Computed values

Task: estimate the PBEsol result for CrRu$_{2}$Pb intermetallic (R$\bar{3}$m).
Answer: conventional cell volume (hexagonal axes, 12 atoms) 182.6 Å³ and volume per atom 15.22 Å³

Task: estimate the MS-PBEl result for AlW$_{4}$Mo$_{5}$ intermetallic (P4/mmm).
Answer: unit cell volume (Z = 1) 156.0 Å³ and volume per atom 15.60 Å³

Q: What does r2SCAN give for Ba4InSn (C2/c)?
A: The volume of the conventional unit cell is 1193 Å³ and the number of formula units Z is 4.

Q: What does PBEsol give for Al$_{3}$NP$_{2}$ (Imm2)?
A: The cell volume (Z = 2) is 197.4 Å³.

Q: What does PBEsol give for IrCoAl2 (P4/mmm)?
A: The unit-cell volume (4 atoms) is 49.45 Å³.

Q: What does HSE06 give for Cu6Ag2Ge (Imm2)?
A: The cell volume V is 247.6 Å³, the number of formula units Z is 2 and the volume per atom is 13.76 Å³.

Q: What does PET-OMAD-S (machine-learned potential) give for Ti2WMoSi2Ge6 (C2)?
A: The cell volume V is 353.6 Å³ and the number of formula units Z is 2.

Q: What does SevenNet-0 (machine-learned potential) give for the palladium platinum germanide Pd$_{3}$PtGe$_{2}$ (C2/c)?
A: The unit cell volume is 383.7 Å³ and the number of formula units Z is 4.